Al8 Ni1 Ta2 Ti1 [Fmmm], Fmmm atomic arrangement with 100% mixed pairs by PBEsol+DMFT → maximum PM-phase persistent d-shell moment 0.119 Bohr magnetons, max. d-shell μ_inst 1.638 Bohr magnetons, quasiparticle mass enhancement 1.071
Fe4 Ir3 Ni1 [I4/mmm] by PBEsol+DMFT (remark: not the ground state) → maximum PM-phase persistent d-shell moment 1.353 Bohr magnetons, max. d-shell μ_inst 2.211 Bohr magnetons, quasiparticle mass enhancement 2.550
Nb1 S3 Se3 Sn2 [R3], pressurized to 4 GPa by PBEsol+DMFT → maximum PM-phase persistent d-shell moment 0.133 Bohr magnetons, max. d-shell μ_inst 1.675 Bohr magnetons, quasiparticle mass enhancement 1.073
Ba1 Fe1 La2 [R3m] by PBEsol+DMFT → maximum PM-phase persistent d-shell moment 0.711 Bohr magnetons, max. d-shell μ_inst 1.851 Bohr magnetons, quasiparticle mass enhancement 1.328
Mn1 Pd3 [P6₃/mmc], neutral palladium-on-manganese antisite defect (Pd_Mn), 24 atoms per supercell by PBEsol+DMFT → maximum PM-phase persistent d-shell moment 4.133 Bohr magnetons, max. d-shell μ_inst 4.209 Bohr magnetons
Hf1 Mn3 V2 [P4/mmm] by PBEsol+DMFT → maximum PM-phase persistent d-shell moment 0.850 Bohr magnetons, max. d-shell μ_inst 2.221 Bohr magnetons, quasiparticle mass enhancement 1.721
FeRh3Al2 [P4/mmm], -1.6% biaxial strain in the (001) plane by PBEsol+DMFT → maximum PM-phase persistent d-shell moment 2.898 Bohr magnetons, max. d-shell μ_inst 3.039 Bohr magnetons
Fe3 Ir1 [R-3m] by PBEsol+DMFT → maximum PM-phase persistent d-shell moment 2.177 Bohr magnetons, max. d-shell μ_inst 2.560 Bohr magnetons
Co1 Fe5 Ni1 [R3m] by PBEsol+DMFT → maximum PM-phase persistent d-shell moment 0.969 Bohr magnetons, max. d-shell μ_inst 2.039 Bohr magnetons, quasiparticle mass enhancement 2.008
CoNb2Se6 [C2/m] by PBEsol+DMFT → maximum PM-phase persistent d-shell moment 0.851 Bohr magnetons, max. d-shell μ_inst 1.684 Bohr magnetons, quasiparticle mass enhancement 2.325
Nb2CP2 [C2/m] by PBEsol+DMFT → maximum PM-phase persistent d-shell moment 0.000 Bohr magnetons, max. d-shell μ_inst 1.688 Bohr magnetons, quasiparticle mass enhancement 1.054
Al6 Co1 Cu1 [Pmmm] by PBEsol+DMFT → maximum PM-phase persistent d-shell moment 0.169 Bohr magnetons, max. d-shell μ_inst 1.333 Bohr magnetons
Co1 Ni4 Pt3 [P4/mmm] by PBEsol+DMFT → maximum PM-phase persistent d-shell moment 1.578 Bohr magnetons, max. d-shell μ_inst 1.872 Bohr magnetons
molybdenum(III) oxide (Mo₂O₃) [R-3c], +2% [11-20] uniaxial strain, lateral dimensions fixed by PBEsol+DMFT → maximum PM-phase persistent d-shell moment 0.047 Bohr magnetons, max. d-shell μ_inst 1.633 Bohr magnetons, quasiparticle mass enhancement 1.150